crystal & symmetry & case & theory & result \\
\hline
C$_{15}$H$_{16}$Cl$_4$S$_2$Sn & C2/c, #15 & - & r2SCAN+rVV10 shifted to the HSE06 gap & calculated optical absorption onset relative to E$_g$ 0.10 eV; direct optical absorption onset E$_{onset}$ at 10 μm⁻¹ 2.75 eV; direct contribution to the absorption coefficient at 589 nm 0.00 per μm; ideal solar cell efficiency for a 0.5 μm thick absorber with direct absorption only 9.4 % \\
CdSiF$_6$ & R$\bar{3}$, #148 & +2% biaxial strain in the (10-10) plane, other dimensions held & DFT-PBEsol & lowest optical-branch frequency at the BZ center (negative for an imaginary mode) 93.29 1/cm \\
Sb2(HPO3)3 & P-1 & - & DFT-HSE06 & calculated energy band gap 5.22 eV \\
La$_3$Pt$_4$Ge$_2$ & C2/m, #12 & - & DFT-r2SCAN & free-carrier plasma frequency 2.84 eV; rms electron group velocity at E$_F$ 3.57 ×10⁵ m/s; bulk resistivity × electron mean free path 24.6 ×10⁻¹⁶ Ω m²; smallest principal plasma frequency 2.13 eV; maximum Drude plasma frequency 3.55 eV; figure of merit ρλ along the optimal transport axis 17.2 ×10⁻¹⁶ Ω m² \\
LaScPt2Cu & I-4m2 & - & DFT-r2SCAN & density of states at the Fermi level 0.47 per eV per atom \\
La$_2$Ir$_7$Al$_{12}$ & P$\bar{6}$, #174 & - & DFT-r2SCAN & worst-axis resistivity scaling figure of merit ρ$_0$ × λ 181 ×10⁻¹⁶ Ω m² \\
Y3SnS2 & P-3m1 & - & DFT-r2SCAN & EFG tensor eigenvalue V$_{zz}$ for Sn -16.2 ×10²¹ V/m²; quadrupole asymmetry parameter for tin 0.00; EFG tensor eigenvalue V$_{zz}$ for S -0.89 ×10²¹ V/m²; quadrupole asymmetry parameter for sulfur 0.00; S quadrupolar coupling constant C$_Q$ (absolute value) 1.49 MHz; position of the highest-frequency peak in the sulfur NQR spectrum 0.744 MHz \\
La$_2$AgSi$_2$ & P4/mbm, #127 & - & DFT-r2SCAN & mean imaginary part of the interband dielectric function from 800 to 2500 nm 20 \\
YNiCoO$_4$ & P2$_1$/m, #11 & - & r2SCAN+U & maximum local magnetic moment 1.65 μ_B; magnetic polarization J 0.00 T; E(lowest non-FM order) − E(FM) -3.1 meV per magnetic atom \\
SrMnInBr$_5$ & C2/c, #15 & - & r2SCAN+U+rVV10 shifted to the HSE06 gap & zero-frequency electronic refractive index 1.86; ε$_{inf}$ 3.45; 589 nm refractive index 1.91; birefringence Δn at long wavelengths 0.059; refractive-index anisotropy at 589 nm 0.066; constringence 21 \\
Na$_2$Zn(OH)$_4$ (010) surface & P2$_1$/c, #14 & top layer H, then O, OH$_2$, Na and OH, from the bulk band edges & DFT-HSE06 & surface electron affinity 1.51 eV \\
cubic copper niobium selenide (100) on tetragonal copper cadmium germanium selenide (001) & - & - & r2SCAN+rVV10 & minimum atom–atom distance between film and substrate 2.39 Å \\